First-principles data

RbCdInF₆ in P312, no. 149 | DFT-PBEsol | unit cell volume: 172.7 Å³ | number of formula units Z: 1 | volume per atom: 19.19 Å³